formula	space group	theory	volume per atom [Å³ per atom]
ZrNiCuSi2	I-4m2	r2SCAN meta-GGA	14